Computed values

Calculations on monoclinic Bi25O24Cl27 in Pm with r²SCAN+rVV10 yield a net moment of 0.00 μB/atom.

Calculations on orthorhombic CaMgSi (calcium magnesium silicide) in Pnma with GGA-PBEsol yield a net moment of 0.00 μB/atom.

With r²SCAN, we obtain for RhSbTe in Pmn21 a net moment of 0.00 μB/atom.

With r²SCAN, we obtain for orthorhombic NbVBC in Cmcm a net moment of 0.09 μB/atom.

Calculations on ScAlF6 in Fm-3m with HSE yield a net moment of 0.00 μB/atom.

Calculations on orthorhombic CsRbPt in Pnma with GGA-PBE yield a net moment of 0.00 μB/atom.

With r²SCAN, we obtain for trigonal SmMgCuAs2 in P3m1 (remark: 4f moments left out) a net moment of 0.00 μB/atom.

With r²SCAN, we obtain for LaOsN3 in R-3c a net moment of 0.00 μB/atom.

Calculations on hexagonal RaThN2 in P6_3/mmc with r²SCAN yield a net moment of 0.00 μB/atom.

Calculations on monoclinic BiSe2 (bismuth diselenide) in C2/m with HSE06+D3 yield a net moment of 0.00 μB/atom.

With r²SCAN, we obtain for rhombohedral Hf2CS in R-3m a net moment of 0.00 μB/atom.

Calculations on cubic Co2P (dicobalt phosphide) in Fm-3m (on the lattice of Ir2P) with GGA-PBEsol yield a net moment of 0.00 μB/atom.

Calculations on Ta4ReNiC4 in P4/nmm with r²SCAN yield a net moment of 0.00 μB/atom.

With r²SCAN, we obtain for tetragonal RbPd2Ge2 in I4/mmm a net moment of 0.00 μB/atom.

With r²SCAN, we obtain for tetragonal Ca4P2Se in I-42d a net moment of 0.00 μB/atom.

Calculations on rhombohedral TiNBr (titanium nitride bromide) in R-3m with r²SCAN+D4 yield a net moment of 0.00 μB/atom.